DFT results

compound, space group, method, result
PaMn2, P63/mmc, r²SCAN, "Ep,mid/Ep,max of the three principal plasma energies 0.61; solar absorptance of a flat surface 36 %; daylight transmittance at a film thickness of 10 nm 16 %; −ε1/ε2 at 633 nm 0.22; optical reflectivity at a wavelength of 633 nm 65 %; reflectance contrast between polarisations at 633 nm 3 points"
NbWS₃Se, "P3m1, no. 156", r2SCAN+rVV10, mean density of states in a window of roughly ±0.2 eV centred on EF 0.446 states/eV per atom